Simulation summary

| Crystal | Space group | Functional | Result |
|---|---|---|---|
| Y2MgFe | P4/mmm | r2SCAN meta-GGA | Curie temp. 607 K; TMF 1030 K; ΘCW 1030 K; total magnon bandwidth W_mag 502 meV |
| VHP2O7 | P21 | r2SCAN+U | Curie temp. 3.3 K; TMF 4.3 K; ΘCW 4.3 K; total magnon bandwidth W_mag 2.2 meV; spin-wave stiffness constant D 5.7 meV Å²; A_exch 0.04 pJ/m |